{"formula": "Cr1 Mn1 Nb1 Ta1", "sg": "P4mm", "xc": "DFT (r2SCAN)", "cell volume V [Å³]": 58.00, "number of formula units Z": 1, "volume per atom [Å³]": 14.50}
{"formula": "TaHfInC", "sg": "P-3m1", "xc": "hybrid DFT (HSE06)", "cell volume V [Å³]": 132.0, "number of formula units Z": 2}